DFT results

Task: estimate the r2SCAN result for Mn$_2$CoSb (No. 44).
Answer: log moment slope with log volume 0.83